{"compound": "Nb4B2SnTe", "space_group": "#187", "method": "r2SCAN+SOC", "volume of the conventional unit cell [Å³]": 133.3, "number of formula units Z": 1}
{"compound": "orthorhombic indium monosulfide", "space_group": "#58", "method": "PBEsol", "unit cell volume (Z = 4) [Å³]": 183.9}
{"compound": "tetradymite-type Sb2SeTe2", "method": "r2SCAN+rVV10", "conventional cell volume (hexagonal axes) [Å³]": 465.6, "number of formula units Z": 3}
{"compound": "NbSiC2", "space_group": "P-3m1", "method": "PBEsol", "cell volume V (Z = 2) [Å³]": 92.61, "volume per atom [Å³]": 11.58}
{"compound": "Mn4Fe3Ga2", "space_group": "#2", "method": "r2SCAN", "unit-cell volume (18 atoms) [Å³]": 240.5}
{"compound": "HfAlSi", "space_group": "#43", "method": "PET-OMAD-S (machine-learned potential)", "volume of the unit cell [Å³]": 404.0, "number of formula units Z": 8, "volume per atom [Å³]": 16.83}
{"compound": "AgScS2", "space_group": "#166", "method": "r2SCAN", "cell volume V (hexagonal axes, 12 atoms) [Å³]": 233.3}
{"compound": "Fe14Cu3Al10Si", "space_group": "#25", "method": "r2SCAN", "volume of the unit cell (Z = 1) [Å³]": 350.0}
{"compound": "SrIn2SnO6", "space_group": "#148", "method": "PBEsol", "volume of the conventional unit cell (hexagonal axes, 30 atoms) [Å³]": 464.5}
{"compound": "ZrCoZn", "space_group": "#63", "method": "r2SCAN", "cell volume V [Å³]": 182.4, "number of formula units Z": 4}
{"compound": "TiNbMoCo", "space_group": "#216", "method": "SCAN", "volume of the conventional unit cell (Z = 4) [Å³]": 241.6}
{"compound": "VSi2", "space_group": "Fddd", "method": "r2SCAN", "unit-cell volume (24 atoms) [Å³]": 300.2, "volume per atom [Å³]": 12.51}
{"compound": "BaZnPF", "space_group": "P4/nmm", "method": "r2SCAN", "cell volume [Å³]": 162.8, "number of atoms in the cell": 8}
{"compound": "V3O2F4", "space_group": "#5", "method": "r2SCAN+rVV10", "unit cell volume (Z = 4) [Å³]": 402.5}
{"compound": "Ti6Fe5Al", "space_group": "#71", "method": "EAM (force field)", "volume of the conventional unit cell (24 atoms) [Å³]": 348.1}
{"compound": "InGaAlN3", "space_group": "#8", "method": "PBEsol", "unit cell volume [Å³]": 146.9, "number of atoms in the cell": 12, "volume per atom [Å³]": 12.25}
{"compound": "Fe4O5", "space_group": "#63", "method": "r2SCAN+U", "unit cell volume [Å³]": 363.2, "number of formula units Z": 4}
{"compound": "MnIr3Ga2", "space_group": "Cmmm", "method": "r2SCAN", "unit cell volume [Å³]": 333.1, "number of formula units Z": 4}
{"compound": "InBN2", "space_group": "#156", "method": "LDA", "unit cell volume [Å³]": 40.18, "number of atoms in the cell": 4}
{"compound": "tetragonal yttrium dicarbide", "space_group": "#139", "method": "HISS", "conventional cell volume [Å³]": 82.80, "number of atoms in the cell": 6, "volume per atom [Å³]": 13.80}
{"compound": "AlSnO(BO3)", "space_group": "#62", "method": "r2SCAN", "unit-cell volume (28 atoms) [Å³]": 318.6}
{"compound": "ordered ZnSe0.5S0.5", "space_group": "#8", "method": "r2SCAN+D3(BJ)", "unit cell volume [Å³]": 498.6, "number of atoms in the cell": 24}
{"compound": "RhPt2Ge4", "space_group": "#166", "method": "r2SCAN", "cell volume (hexagonal axes) [Å³]": 361.0, "number of formula units Z": 3}
{"compound": "TaWCN", "space_group": "#25", "method": "SevenNet-0 (machine-learned potential)", "cell volume (4 atoms) [Å³]": 44.19}